r²SCAN gives Nb$_{12}$ZnGa$_3$ (Pmmm) a ħω_p of 3.84 eV, a root mean square (RMS) electron velocity on the Fermi surface of 2.72 ×10⁵ m/s, an electrical resistivity times electron MFP of 9.88 ×10⁻¹⁶ Ω m², a minimum unscreened plasma frequency of 3.72 eV, a highest plasma frequency ω$_p$ in any direction of 3.91 eV and a ρλ along the most favorable axis of 9.62 ×10⁻¹⁶ Ω m². r²SCAN gives Hf$_2$Ti$_3$Sb$_2$ (C2/m) a ħω_p of 1.55 eV, a root mean square (RMS) electron velocity on the Fermi surface of 1.98 ×10⁵ m/s, an electrical resistivity times electron MFP of 44.1 ×10⁻¹⁶ Ω m², a minimum unscreened plasma frequency of 1.35 eV, a highest plasma frequency ω$_p$ in any direction of 1.85 eV and a ρλ along the most favorable axis of 32.3 ×10⁻¹⁶ Ω m². r²SCAN predicts that Ti$_3$RuO$_8$ (Immm) has a ħω_p of 0.29 eV, a root mean square (RMS) electron velocity on the Fermi surface of 1.07 ×10⁵ m/s, an electrical resistivity times electron MFP of 674 ×10⁻¹⁶ Ω m², a minimum unscreened plasma frequency of 0.26 eV, a highest plasma frequency ω$_p$ in any direction of 0.31 eV and a ρλ along the most favorable axis of 571 ×10⁻¹⁶ Ω m². r²SCAN gives NdCu4Ag (F-43m) a ħω_p of 3.22 eV, a root mean square (RMS) electron velocity on the Fermi surface of 3.97 ×10⁵ m/s and an electrical resistivity times electron MFP of 21.4 ×10⁻¹⁶ Ω m². r²SCAN gives Sc$_8$Zn (I4/mmm) a ħω_p of 1.60 eV, a root mean square (RMS) electron velocity on the Fermi surface of 1.44 ×10⁵ m/s, an electrical resistivity times electron MFP of 31.5 ×10⁻¹⁶ Ω m², a minimum unscreened plasma frequency of 1.54 eV, a highest plasma frequency ω$_p$ in any direction of 1.71 eV and a ρλ along the most favorable axis of 28.0 ×10⁻¹⁶ Ω m². r²SCAN gives Zn$_4$InSn (F$\bar{4}$3m) a ħω_p of 10.38 eV, a root mean square (RMS) electron velocity on the Fermi surface of 14.6 ×10⁵ m/s and an electrical resistivity times electron MFP of 6.83 ×10⁻¹⁶ Ω m². r²SCAN gives Sr$_2$YAu$_4$Ga$_3$ (P$\bar{4}$m2) a ħω_p of 3.84 eV, a root mean square (RMS) electron velocity on the Fermi surface of 5.49 ×10⁵ m/s, an electrical resistivity times electron MFP of 19.0 ×10⁻¹⁶ Ω m², a minimum unscreened plasma frequency of 2.85 eV, a highest plasma frequency ω$_p$ in any direction of 4.25 eV and a ρλ along the most favorable axis of 15.5 ×10⁻¹⁶ Ω m². r²SCAN gives Ti$_5$MoAl$_2$ (I4/mmm) a ħω_p of 2.36 eV, a root mean square (RMS) electron velocity on the Fermi surface of 2.75 ×10⁵ m/s, an electrical resistivity times electron MFP of 26.3 ×10⁻¹⁶ Ω m², a minimum unscreened plasma frequency of 2.14 eV, a highest plasma frequency ω$_p$ in any direction of 2.46 eV and a ρλ along the most favorable axis of 25.5 ×10⁻¹⁶ Ω m². r²SCAN predicts that Ba$_4$AgTi$_3$O$_{12}$ (Im$\bar{3}$m) has a ħω_p of 2.61 eV, a root mean square (RMS) electron velocity on the Fermi surface of 4.50 ×10⁵ m/s and an electrical resistivity times electron MFP of 34.6 ×10⁻¹⁶ Ω m². r²SCAN predicts that Y$_9$In$_3$N$_2$ (P$\bar{3}$m1) has a ħω_p of 2.16 eV, a root mean square (RMS) electron velocity on the Fermi surface of 2.62 ×10⁵ m/s, an electrical resistivity times electron MFP of 29.9 ×10⁻¹⁶ Ω m², a minimum unscreened plasma frequency of 1.82 eV, a highest plasma frequency ω$_p$ in any direction of 2.30 eV and a ρλ along the most favorable axis of 26.4 ×10⁻¹⁶ Ω m². r²SCAN predicts that Ti$_3$WIr$_2$ (Cmmm) has a ħω_p of 3.12 eV, a root mean square (RMS) electron velocity on the Fermi surface of 3.86 ×10⁵ m/s, an electrical resistivity times electron MFP of 22.0 ×10⁻¹⁶ Ω m², a minimum unscreened plasma frequency of 2.88 eV, a highest plasma frequency ω$_p$ in any direction of 3.51 eV and a ρλ along the most favorable axis of 15.4 ×10⁻¹⁶ Ω m². r²SCAN predicts that YTa$_6$C$_3$S$_6$ (C2/m) has a ħω_p of 3.80 eV, a root mean square (RMS) electron velocity on the Fermi surface of 6.36 ×10⁵ m/s, an electrical resistivity times electron MFP of 22.9 ×10⁻¹⁶ Ω m², a minimum unscreened plasma frequency of 0.99 eV, a highest plasma frequency ω$_p$ in any direction of 4.61 eV and a ρλ along the most favorable axis of 15.8 ×10⁻¹⁶ Ω m². r²SCAN gives Ta$_5$GaGe$_2$ (I4/mcm) a ħω_p of 2.46 eV, a root mean square (RMS) electron velocity on the Fermi surface of 4.87 ×10⁵ m/s, an electrical resistivity times electron MFP of 41.1 ×10⁻¹⁶ Ω m², a minimum unscreened plasma frequency of 2.41 eV, a highest plasma frequency ω$_p$ in any direction of 2.55 eV and a ρλ along the most favorable axis of 39.7 ×10⁻¹⁶ Ω m². r²SCAN gives CrPdAl$_2$ (P4/mmm) a ħω_p of 3.56 eV, a root mean square (RMS) electron velocity on the Fermi surface of 4.86 ×10⁵ m/s, an electrical resistivity times electron MFP of 20.3 ×10⁻¹⁶ Ω m², a minimum unscreened plasma frequency of 3.39 eV, a highest plasma frequency ω$_p$ in any direction of 3.64 eV and a ρλ along the most favorable axis of 19.8 ×10⁻¹⁶ Ω m². r²SCAN gives Cr2RhIr5 (Amm2) a ħω_p of 6.00 eV, a root mean square (RMS) electron velocity on the Fermi surface of 5.09 ×10⁵ m/s, an electrical resistivity times electron MFP of 7.53 ×10⁻¹⁶ Ω m², a minimum unscreened plasma frequency of 5.80 eV, a highest plasma frequency ω$_p$ in any direction of 6.30 eV and a ρλ along the most favorable axis of 6.64 ×10⁻¹⁶ Ω m². r²SCAN gives CoNiGa$_3$ (P2/m) a ħω_p of 4.03 eV, a root mean square (RMS) electron velocity on the Fermi surface of 4.58 ×10⁵ m/s, an electrical resistivity times electron MFP of 16.1 ×10⁻¹⁶ Ω m², a minimum unscreened plasma frequency of 3.76 eV, a highest plasma frequency ω$_p$ in any direction of 4.20 eV and a ρλ along the most favorable axis of 14.5 ×10⁻¹⁶ Ω m². r²SCAN gives Cu$_3$Ag (Cmmm) a ħω_p of 8.33 eV, a root mean square (RMS) electron velocity on the Fermi surface of 11.0 ×10⁵ m/s, an electrical resistivity times electron MFP of 8.02 ×10⁻¹⁶ Ω m², a minimum unscreened plasma frequency of 8.19 eV, a highest plasma frequency ω$_p$ in any direction of 8.41 eV and a ρλ along the most favorable axis of 7.51 ×10⁻¹⁶ Ω m². r2SCAN+U gives BaGdCo$_2$O$_5$ (P4/mmm) a ħω_p of 2.58 eV, a root mean square (RMS) electron velocity on the Fermi surface of 5.85 ×10⁵ m/s, an electrical resistivity times electron MFP of 43.8 ×10⁻¹⁶ Ω m², a minimum unscreened plasma frequency of 0.13 eV, a highest plasma frequency ω$_p$ in any direction of 3.16 eV and a ρλ along the most favorable axis of 29.2 ×10⁻¹⁶ Ω m². r²SCAN predicts that Sr$_2$Pd$_4$Ge$_3$Si (P$\bar{4}$m2) has a ħω_p of 5.08 eV, a root mean square (RMS) electron velocity on the Fermi surface of 6.64 ×10⁵ m/s, an electrical resistivity times electron MFP of 12.9 ×10⁻¹⁶ Ω m², a minimum unscreened plasma frequency of 3.25 eV, a highest plasma frequency ω$_p$ in any direction of 5.79 eV and a ρλ along the most favorable axis of 9.73 ×10⁻¹⁶ Ω m². r²SCAN gives MnAuAl$_2$ (P4/mmm) a ħω_p of 6.36 eV, a root mean square (RMS) electron velocity on the Fermi surface of 8.22 ×10⁵ m/s, an electrical resistivity times electron MFP of 11.0 ×10⁻¹⁶ Ω m², a minimum unscreened plasma frequency of 6.10 eV, a highest plasma frequency ω$_p$ in any direction of 6.84 eV and a ρλ along the most favorable axis of 9.72 ×10⁻¹⁶ Ω m². r²SCAN gives Co2Si (Pbcm) a ħω_p of 1.74 eV, a root mean square (RMS) electron velocity on the Fermi surface of 1.71 ×10⁵ m/s, an electrical resistivity times electron MFP of 29.7 ×10⁻¹⁶ Ω m², a minimum unscreened plasma frequency of 1.45 eV, a highest plasma frequency ω$_p$ in any direction of 1.97 eV and a ρλ along the most favorable axis of 23.7 ×10⁻¹⁶ Ω m². r2SCAN+rVV10 gives NbTe$_2$ (R$\bar{3}$m) a ħω_p of 1.48 eV, a root mean square (RMS) electron velocity on the Fermi surface of 2.58 ×10⁵ m/s, an electrical resistivity times electron MFP of 62.0 ×10⁻¹⁶ Ω m², a minimum unscreened plasma frequency of 0.12 eV, a highest plasma frequency ω$_p$ in any direction of 1.81 eV and a ρλ along the most favorable axis of 41.4 ×10⁻¹⁶ Ω m². r²SCAN predicts that CaCoAgGe (P4/nmm) has a ħω_p of 4.13 eV, a root mean square (RMS) electron velocity on the Fermi surface of 5.00 ×10⁵ m/s, an electrical resistivity times electron MFP of 15.8 ×10⁻¹⁶ Ω m², a minimum unscreened plasma frequency of 3.39 eV, a highest plasma frequency ω$_p$ in any direction of 4.46 eV and a ρλ along the most favorable axis of 14.0 ×10⁻¹⁶ Ω m². r²SCAN predicts that W2FeRh9 (P4/mmm) has a ħω_p of 4.01 eV, a root mean square (RMS) electron velocity on the Fermi surface of 3.91 ×10⁵ m/s, an electrical resistivity times electron MFP of 13.3 ×10⁻¹⁶ Ω m², a minimum unscreened plasma frequency of 3.75 eV, a highest plasma frequency ω$_p$ in any direction of 4.14 eV and a ρλ along the most favorable axis of 12.2 ×10⁻¹⁶ Ω m². r²SCAN gives ZrCo$_2$Sn$_2$ (Pmmn) a ħω_p of 2.89 eV, a root mean square (RMS) electron velocity on the Fermi surface of 4.22 ×10⁵ m/s, an electrical resistivity times electron MFP of 27.2 ×10⁻¹⁶ Ω m², a minimum unscreened plasma frequency of 0.72 eV, a highest plasma frequency ω$_p$ in any direction of 3.73 eV and a ρλ along the most favorable axis of 16.0 ×10⁻¹⁶ Ω m². r²SCAN predicts that CaPt$_3$As (I4mm) has a ħω_p of 3.74 eV, a root mean square (RMS) electron velocity on the Fermi surface of 4.18 ×10⁵ m/s, an electrical resistivity times electron MFP of 15.3 ×10⁻¹⁶ Ω m², a minimum unscreened plasma frequency of 3.49 eV, a highest plasma frequency ω$_p$ in any direction of 4.19 eV and a ρλ along the most favorable axis of 12.4 ×10⁻¹⁶ Ω m². r²SCAN predicts that ZrFe$_4$Sb (F$\bar{4}$3m) has a ħω_p of 1.35 eV, a root mean square (RMS) electron velocity on the Fermi surface of 2.29 ×10⁵ m/s, an electrical resistivity times electron MFP of 67.4 ×10⁻¹⁶ Ω m² and a degree of spin polarization of the current of -50 %. r²SCAN gives MoCo$_2$Pt (I$\bar{4}$m2) a ħω_p of 3.95 eV, a root mean square (RMS) electron velocity on the Fermi surface of 3.96 ×10⁵ m/s, an electrical resistivity times electron MFP of 13.7 ×10⁻¹⁶ Ω m², a minimum unscreened plasma frequency of 3.36 eV, a highest plasma frequency ω$_p$ in any direction of 4.21 eV and a ρλ along the most favorable axis of 11.8 ×10⁻¹⁶ Ω m². r²SCAN gives Y$_2$Ag$_2$Ge$_3$ (Cmcm) a ħω_p of 2.86 eV, a root mean square (RMS) electron velocity on the Fermi surface of 5.08 ×10⁵ m/s, an electrical resistivity times electron MFP of 33.7 ×10⁻¹⁶ Ω m², a minimum unscreened plasma frequency of 1.79 eV, a highest plasma frequency ω$_p$ in any direction of 3.35 eV and a ρλ along the most favorable axis of 25.6 ×10⁻¹⁶ Ω m². r²SCAN predicts that IrAg3Cl6F2 (C2/m) has a ħω_p of 1.09 eV, a root mean square (RMS) electron velocity on the Fermi surface of 1.34 ×10⁵ m/s, an electrical resistivity times electron MFP of 60.5 ×10⁻¹⁶ Ω m², a minimum unscreened plasma frequency of 0.73 eV, a highest plasma frequency ω$_p$ in any direction of 1.26 eV and a ρλ along the most favorable axis of 41.4 ×10⁻¹⁶ Ω m². r²SCAN gives ThCo$_9$Si$_2$ (I4$_1$/amd) a ħω_p of 2.24 eV, a root mean square (RMS) electron velocity on the Fermi surface of 1.96 ×10⁵ m/s, an electrical resistivity times electron MFP of 25.9 ×10⁻¹⁶ Ω m², a minimum unscreened plasma frequency of 2.13 eV, a highest plasma frequency ω$_p$ in any direction of 2.45 eV and a ρλ along the most favorable axis of 23.1 ×10⁻¹⁶ Ω m². r²SCAN predicts that Sc5ON4 (Immm) has a ħω_p of 4.13 eV, a root mean square (RMS) electron velocity on the Fermi surface of 7.20 ×10⁵ m/s, an electrical resistivity times electron MFP of 21.2 ×10⁻¹⁶ Ω m², a minimum unscreened plasma frequency of 3.61 eV, a highest plasma frequency ω$_p$ in any direction of 4.54 eV and a ρλ along the most favorable axis of 17.7 ×10⁻¹⁶ Ω m².